Simulation summary

r²SCAN+U run on RbAgNiF6 [#216] finished: cell volume V (Z = 4) = 535.7 Å³
PBEsol run on Mg5MnPt6 [#71] (remark: not the ground state) finished: unit-cell volume = 363.5 Å³, number of atoms in the cell = 24
r2SCAN run on NaNdTi2O6 [#26] finished: cell volume V (Z = 2) = 228.6 Å³, volume per atom = 11.43 Å³
PBE run on boron subarsenide (B6As) [#166] finished: cell volume V (hexagonal axes) = 391.0 Å³, number of atoms in the cell = 42
HSE06 run on CuIn3As2Se2 [P-4m2] finished: cell volume V = 213.1 Å³, number of atoms in the cell = 8
rev-vdW-DF2 run on PdGeTe4 [#164] finished: unit-cell volume (6 atoms) = 157.6 Å³
PET-OMAD-S (machine-learned potential) run on rock-salt calcium selenide [#225] finished: volume of the unit cell (Z = 4) = 202.0 Å³, volume per atom = 25.25 Å³
SevenNet-0 (machine-learned potential) run on BaMnIrAs2 [#119] (remark: not the ground state) finished: unit-cell volume = 218.9 Å³, number of atoms in the cell = 10
BEEF-vdW run on Na5PS [P4/mmm] finished: cell volume (Z = 1) = 157.8 Å³
LDA run on Pb2Cd2SSe3 [Pm] finished: unit cell volume = 193.5 Å³, number of formula units Z = 1
LDA run on Ru5Ni [P-6m2] finished: cell volume V = 76.31 Å³, number of atoms in the cell = 6
SCAN+rVV10 run on Mg3Zr [#123] finished: conventional cell volume = 88.11 Å³, number of atoms in the cell = 4, volume per atom = 22.03 Å³
r²SCANh run on Sr23LaBiTe7O48 [P-1] finished: unit cell volume = 1193 Å³, number of atoms in the cell = 80
PET-OMat-S (machine-learned potential) run on B2 MgY [#221] finished: unit-cell volume (2 atoms) = 54.76 Å³
r2SCAN run on Na4CuPdF8 [#2] finished: conventional cell volume (14 atoms) = 175.3 Å³
r2SCAN run on SrPtAs2 [#10] finished: volume of the unit cell (4 atoms) = 94.60 Å³, volume per atom = 23.65 Å³
OFR2 run on Rh2NiAl3 [#123] finished: conventional cell volume (Z = 1) = 76.01 Å³, volume per atom = 12.67 Å³
HSE06 run on Sc4In2AsTe [#65] finished: unit cell volume (16 atoms) = 387.3 Å³
PET-OMAD-S+D3(BJ) (machine-learned potential) run on tellurium trioxide (TeO3) [#12] finished: unit cell volume = 227.0 Å³, number of atoms in the cell = 16
N12 run on BaAu2P4 [Fddd] finished: unit cell volume = 1256 Å³, number of formula units Z = 8
PBEsol run on SrCaCl2 [#166] finished: unit-cell volume (hexagonal axes) = 427.3 Å³, number of formula units Z = 3
HSE06 run on CrVSiO5 [#15] finished: unit cell volume = 350.1 Å³, number of atoms in the cell = 32
EAM (force field) run on TaMoCo3Ni3 [Pm] finished: volume of the unit cell (8 atoms) = 96.79 Å³
r2SCAN run on Sc5Sb2P2Se [C2/m] finished: unit cell volume = 436.6 Å³, number of formula units Z = 2